Calculated properties

r²SCAN predicts that Sc6PtGa2 (No. 71) has a density of states at the Fermi energy of 0.59 per eV per atom. r²SCAN predicts that BaNpO4(OH)·H2O (No. 2) has a hull distance of 30 meV/atom, an E_coh of 4.96 eV/atom, a mass density of 5.45 g cm⁻³ and a ΔH_f (incl. SOC) of -2.217 eV/atom. PBEsol+D3(BJ) predicts that a Ge-for-P substitution (Ge_P) in low-temperature monoclinic bismuth(III) phosphate (1-in-4 replacement) (remark: doubtful: the moment doesn't fit the electron count, so bands are partly filled on this k-mesh) has a total spin magnetic moment of the cell of 0.851 Bohr magnetons and a maximum spin magnetic moment on a single atom of 0.132 Bohr magnetons. HSE06 predicts that Na2LiVF6 (No. 14) has a theoretical electronic band gap of 3.64 eV.